Computed values

- BaCuSnSb (Cmcm): r2SCAN+rVV10 plasma frequency ωp 3.90 eV, vF,rms 6.81 ×10⁵ m/s, product of electrical resistivity ρ and carrier mean free path λ 24.2 ×10⁻¹⁶ Ω m², ωp,min 1.85 eV, max. plasma freq. 4.68 eV, ρλ along the most favorable axis 16.5 ×10⁻¹⁶ Ω m²